crystal & space group & method & result \\
\hline
Ta$_3$NbN$_4$ & #187 & r2SCAN meta-GGA & unit cell volume 86.34 Å³; number of formula units Z 1 \\
NaRhP & #129 & r2SCAN+rVV10 & unit-cell volume (Z = 2) 103.7 Å³; volume per atom 17.28 Å³ \\
MgZnSiO$_4$ & #74 & DFT (PBEsol) & volume of the unit cell 276.1 Å³; number of atoms in the cell 28 \\
dhcp Nd & P63/mmc & r2SCAN meta-GGA & cell volume (4 atoms) 142.4 Å³ \\
NaMnGe3O8 & P-1 & PBE+U & volume of the unit cell 377.3 Å³; number of atoms in the cell 26 \\
ordered Sn$_{0.5}$Ge$_{0.5}$Se & #166 & optB86b-vdW & volume of the unit cell (hexagonal axes, 12 atoms) 297.1 Å³ \\
Ba$_3$Al$_2$ & #164 & WC & unit-cell volume 196.6 Å³; number of formula units Z 1 \\
Ag2BaFeV2O8 & P-3m1 & MACE-MPA-0 (machine-learned potential) & volume of the unit cell (Z = 1) 205.0 Å³ \\
In2AsSb & P-4m2 & DFT (PBEsol) & unit cell volume 125.5 Å³; number of formula units Z 1 \\
B$_{12}$H$_{10}$O$_{24}$Zn & P2$_{1}$/c & LAK & volume of the conventional unit cell 839.4 Å³; number of atoms in the cell 94 \\
YScIn$_2$N$_4$ & #47 & DFT (PBEsol) & unit-cell volume 101.8 Å³; number of atoms in the cell 8; volume per atom 12.72 Å³ \\
Mg4PtCu & I422 & r2SCAN meta-GGA & volume of the conventional unit cell (Z = 2) 217.8 Å³; volume per atom 18.15 Å³ \\